Within r2SCAN, Ag5Pt in P4/mmm, #123 is found to have a hull distance of 27 meV per atom, a crystal binding energy relative to isolated atoms of 3.34 eV per atom, a density of states at the Fermi level of 0.30 per eV per atom, a bare Sommerfeld coefficient of 4.26 mJ/(mol K²), a ρ of 12.07 g/cm3 and a ΔE_f with SOC of 0.003 eV per atom.

Within r2SCAN, Rh2NpLi in P4/mmm, #123 is found to have a hull distance of 0.0 meV per atom, a crystal binding energy relative to isolated atoms of 4.73 eV per atom, a density of states at the Fermi level of 0.62 per eV per atom, a bare Sommerfeld coefficient of 5.84 mJ/(mol K²), a ρ of 11.59 g/cm3 and a ΔE_f with SOC of -0.550 eV per atom.

Within r2SCAN, ScAgEuS3 in C2/m, #12 is found to have a hull distance of 51 meV per atom, a crystal binding energy relative to isolated atoms of 4.74 eV per atom, a density of states at the Fermi level of 0.25 per eV per atom, a bare Sommerfeld coefficient of 3.60 mJ/(mol K²) and a ρ of 5.25 g/cm3.

Within r²SCAN+rVV10, La4AuSe2S in P2/m is found to have a hull distance of 46 meV per atom, a crystal binding energy relative to isolated atoms of 5.58 eV per atom, a density of states at the Fermi level of 0.79 per eV per atom, a bare Sommerfeld coefficient of 14.96 mJ/(mol K²), a ρ of 7.00 g/cm3 and a ΔE_f with SOC of -1.937 eV per atom.

Within r²SCAN+rVV10, Eu2CuAuBi2 in P3m1 is found to have a hull distance of 45 meV per atom, a crystal binding energy relative to isolated atoms of 3.68 eV per atom, a density of states at the Fermi level of 0.14 per eV per atom, a bare Sommerfeld coefficient of 1.92 mJ/(mol K²), a ρ of 10.34 g/cm3 and a ΔE_f with SOC of -0.689 eV per atom.

Within r2SCAN, Ga4Zn3AuY2 in P-4m2, #115 is found to have a hull distance of 27 meV per atom, a crystal binding energy relative to isolated atoms of 3.28 eV per atom, a density of states at the Fermi level of 0.30 per eV per atom, a bare Sommerfeld coefficient of 7.0 mJ/(mol K²), a ρ of 7.72 g/cm3 and a ΔE_f with SOC of -0.545 eV per atom.

Within r2SCAN, BiAg3Mg4 in R-3m, #166 is found to have a hull distance of 78 meV per atom, a crystal binding energy relative to isolated atoms of 2.37 eV per atom, a density of states at the Fermi level of 0.28 per eV per atom, a bare Sommerfeld coefficient of 5.28 mJ/(mol K²), a ρ of 6.35 g/cm3 and a ΔE_f with SOC of -0.150 eV per atom.

Within r2SCAN, La4Cu3Si in Pmm2 is found to have a hull distance of 45 meV per atom, a crystal binding energy relative to isolated atoms of 4.31 eV per atom, a density of states at the Fermi level of 0.84 per eV per atom, a bare Sommerfeld coefficient of 15.84 mJ/(mol K²) and a ρ of 6.31 g/cm3.

Nb2TiAs in I-4, #82 was studied in r2SCAN, where its hull distance equals 28 meV per atom, its crystal binding energy relative to isolated atoms equals 5.68 eV per atom, its density of states at the Fermi level equals 0.68 per eV per atom, its bare Sommerfeld coefficient equals 6.44 mJ/(mol K²) and its ρ equals 7.53 g/cm3.

Within r²SCAN+rVV10, CsMo3Se3 in P63/m is found to have a hull distance of 0.0 meV per atom, a crystal binding energy relative to isolated atoms of 4.70 eV per atom, a density of states at the Fermi level of 0.009 per eV per atom, a bare Sommerfeld coefficient of 0.14 mJ/(mol K²) and a ρ of 6.15 g/cm3. As measured, it has a density of 6.15 g/cm³ (X-ray density).

Within r2SCAN, Er3Pt2Ga9 in Immm (remark: 4f levels left out) is found to have a hull distance of 21 meV per atom, a density of states at the Fermi level of 0.27 per eV per atom, a bare Sommerfeld coefficient of 8.8 mJ/(mol K²), a ρ of 10.05 g/cm3 and a ΔE_f with SOC of -0.738 eV per atom.

Ir9LaSr2 in R-3m, #166 was studied in r2SCAN, where its hull distance equals 50 meV per atom, its crystal binding energy relative to isolated atoms equals 6.30 eV per atom, its density of states at the Fermi level equals 0.80 per eV per atom, its bare Sommerfeld coefficient equals 22.6 mJ/(mol K²), its ρ equals 15.23 g/cm3 and its ΔE_f with SOC equals -0.345 eV per atom.

TaAuS2 in P-6m2, #187 was studied in r2SCAN, where its hull distance equals 2 meV per atom, its crystal binding energy relative to isolated atoms equals 5.22 eV per atom, its density of states at the Fermi level equals 0.09 per eV per atom, its bare Sommerfeld coefficient equals 0.88 mJ/(mol K²), its ρ equals 9.88 g/cm3 and its ΔE_f with SOC equals -0.884 eV per atom.

Ni15MnV4 in P4/mmm, #123 was studied in r2SCAN, where its hull distance equals 43 meV per atom, its crystal binding energy relative to isolated atoms equals 4.76 eV per atom, its density of states at the Fermi level equals 0.73 per eV per atom, its bare Sommerfeld coefficient equals 34.6 mJ/(mol K²) and its ρ equals 8.60 g/cm3.

LaCoPd2Ga4 in R-3m was studied in r2SCAN, where its hull distance equals 92 meV per atom, its crystal binding energy relative to isolated atoms equals 4.11 eV per atom, its density of states at the Fermi level equals 0.41 per eV per atom, its bare Sommerfeld coefficient equals 7.68 mJ/(mol K²) and its ρ equals 8.22 g/cm3.

Mg3La2Ca in P4/mmm, #123 was studied in r2SCAN, where its hull distance equals 14 meV per atom, its crystal binding energy relative to isolated atoms equals 2.62 eV per atom, its density of states at the Fermi level equals 0.76 per eV per atom, its bare Sommerfeld coefficient equals 10.80 mJ/(mol K²) and its ρ equals 3.42 g/cm3.

Within r2SCAN, Pt6PdFe5 in Cmmm, #65 is found to have a hull distance of 0.0 meV per atom, a crystal binding energy relative to isolated atoms of 5.44 eV per atom, a density of states at the Fermi level of 0.52 per eV per atom, a bare Sommerfeld coefficient of 14.9 mJ/(mol K²), a ρ of 15.18 g/cm3 and a ΔE_f with SOC of -0.300 eV per atom.

lanthanum platinum borocarbide (LaPt2B2C) in I4/mmm, #139 was studied in r2SCAN, where its hull distance equals 20 meV per atom, its crystal binding energy relative to isolated atoms equals 6.60 eV per atom, its density of states at the Fermi level equals 0.34 per eV per atom, its bare Sommerfeld coefficient equals 4.74 mJ/(mol K²), its ρ equals 11.53 g/cm3 and its ΔE_f with SOC equals -0.710 eV per atom.

Within r2SCAN, Ru3La5 in P-1, #2 is found to have a hull distance of 33 meV per atom, a crystal binding energy relative to isolated atoms of 5.09 eV per atom, a density of states at the Fermi level of 0.75 per eV per atom, a bare Sommerfeld coefficient of 14.08 mJ/(mol K²) and a ρ of 7.69 g/cm3.

Within r2SCAN, ScAg5Se4 in C2/m, #12 is found to have a hull distance of 63 meV per atom, a crystal binding energy relative to isolated atoms of 3.38 eV per atom, a density of states at the Fermi level of 0.04 per eV per atom, a bare Sommerfeld coefficient of 1.0 mJ/(mol K²) and a ρ of 7.04 g/cm3.

Mn2TaGa in Fm-3m was studied in r2SCAN, where its hull distance equals 68 meV per atom, its crystal binding energy relative to isolated atoms equals 4.46 eV per atom, its density of states at the Fermi level equals 0.68 per eV per atom, its bare Sommerfeld coefficient equals 6.44 mJ/(mol K²), its ρ equals 10.29 g/cm3 and its ΔE_f with SOC equals -0.152 eV per atom.

Within r2SCAN, Ru5Sc2B2As in P4/mbm, #127 is found to have a hull distance of 45 meV per atom, a crystal binding energy relative to isolated atoms of 6.13 eV per atom, a density of states at the Fermi level of 0.54 per eV per atom, a bare Sommerfeld coefficient of 12.8 mJ/(mol K²) and a ρ of 8.83 g/cm3.

Within r2SCAN, Co2CaAs2 in I4/mmm, #139 is found to have a hull distance of 1 meV per atom, a crystal binding energy relative to isolated atoms of 4.05 eV per atom, a density of states at the Fermi level of 0.43 per eV per atom, a bare Sommerfeld coefficient of 5.10 mJ/(mol K²) and a ρ of 6.31 g/cm3.

GaNi4Ca2P3 in P-4m2, #115 was studied in r2SCAN, where its hull distance equals 42 meV per atom, its crystal binding energy relative to isolated atoms equals 4.39 eV per atom, its density of states at the Fermi level equals 0.57 per eV per atom, its bare Sommerfeld coefficient equals 13.4 mJ/(mol K²) and its ρ equals 5.45 g/cm3.

InCa2Si in P21/m, #11 was studied in r2SCAN, where its hull distance equals 54 meV per atom, its crystal binding energy relative to isolated atoms equals 3.35 eV per atom, its density of states at the Fermi level equals 0.38 per eV per atom, its bare Sommerfeld coefficient equals 3.60 mJ/(mol K²) and its ρ equals 3.36 g/cm3.

Within r2SCAN, PtZn2 in Immm is found to have a hull distance of 33 meV per atom, a crystal binding energy relative to isolated atoms of 3.35 eV per atom, a density of states at the Fermi level of 0.26 per eV per atom, a bare Sommerfeld coefficient of 1.80 mJ/(mol K²), a ρ of 12.8 g/cm3 and a ΔE_f with SOC of -0.457 eV per atom.

Pt6RhSb in P4/mmm, #123 was studied in r2SCAN, where its hull distance equals 93 meV per atom, its crystal binding energy relative to isolated atoms equals 5.31 eV per atom, its density of states at the Fermi level equals 1.01 per eV per atom, its bare Sommerfeld coefficient equals 18.96 mJ/(mol K²), its ρ equals 18.31 g/cm3 and its ΔE_f with SOC equals -0.034 eV per atom.

Within r2SCAN, CoY2P in P21/m, #11 is found to have a hull distance of 140 meV per atom, a crystal binding energy relative to isolated atoms of 4.94 eV per atom, a density of states at the Fermi level of 0.34 per eV per atom, a bare Sommerfeld coefficient of 3.24 mJ/(mol K²) and a ρ of 5.40 g/cm3.

CrMnIrGe in F-43m was studied in r2SCAN, where its hull distance equals 40 meV per atom, its crystal binding energy relative to isolated atoms equals 4.71 eV per atom, its density of states at the Fermi level equals 0.53 per eV per atom, its bare Sommerfeld coefficient equals 5.00 mJ/(mol K²), its ρ equals 11.28 g/cm3 and its ΔE_f with SOC equals -0.270 eV per atom.

Within r2SCAN, Mg2ScLa3 in P4/mmm, #123 is found to have a hull distance of 46 meV per atom, a crystal binding energy relative to isolated atoms of 3.25 eV per atom, a density of states at the Fermi level of 1.21 per eV per atom, a bare Sommerfeld coefficient of 17.10 mJ/(mol K²) and a ρ of 4.48 g/cm3.

Sn3AlLa3 in C2/m, #12 was studied in r2SCAN, where its hull distance equals 28 meV per atom, its crystal binding energy relative to isolated atoms equals 4.39 eV per atom, its density of states at the Fermi level equals 0.70 per eV per atom, its bare Sommerfeld coefficient equals 11.55 mJ/(mol K²), its ρ equals 6.40 g/cm3 and its ΔE_f with SOC equals -0.796 eV per atom.

Al3HfSc4 in P4/mmm, #123 was studied in r2SCAN, where its hull distance equals 58 meV per atom, its crystal binding energy relative to isolated atoms equals 4.50 eV per atom, its density of states at the Fermi level equals 0.58 per eV per atom, its bare Sommerfeld coefficient equals 10.96 mJ/(mol K²), its ρ equals 4.50 g/cm3 and its ΔE_f with SOC equals -0.348 eV per atom.